First-principles data

Calculations on Ti6CuGa (#123) with r2SCAN meta-GGA yield a G of 54.4 GPa, a modulus of elasticity in tension of 141 GPa, a ν of 0.30, a theoretical density of 5.49 g/cm³, a bulk modulus −V(∂P/∂V) of 115 GPa and a universal anisotropy index A^U of 0.38. Calculations on NiAlTe (#160) with r2SCAN+rVV10 yield a G of 28.3 GPa, a modulus of elasticity in tension of 71.1 GPa, a ν of 0.26, a theoretical density of 6.02 g/cm³, a bulk modulus −V(∂P/∂V) of 39.0 GPa and a universal anisotropy index A^U of 4.2.